Calculated properties

| Formula | Symmetry | System | Theory | Remark | Result |
|---|---|---|---|---|---|
| Ca3Ga2N4 | C2/c, no. 15 | V_Ca, crystallographic site 4e, x/a = 0, y/b = 0.1, z/c = 0.25 | r2SCAN with HSE06 band edges | - | unpaired electron count at charge -1 1; unpaired electron count at charge -2 0.00 |
| Cd4OS3 | Pmn21, no. 31 | N_O | r2SCAN with HSE06 band edges | - | unpaired electron count at charge 0 1; unpaired electron count at charge -1 0.00 |
| Ga3AlN4 | P-43m, no. 215 | V_Ga | r2SCAN with HSE06 band edges | further charges may be stable | unpaired electron count at charge +3 0.00; unpaired electron count at charge 0 3; unpaired electron count at charge -1 2; unpaired electron count at charge -2 1; unpaired electron count at charge -3 0.00 |
| spinel zinc indate | - | Zn_In | r2SCAN with HSE06 band edges | - | unpaired electron count at charge +1 2; unpaired electron count at charge 0 1; unpaired electron count at charge -1 0.00 |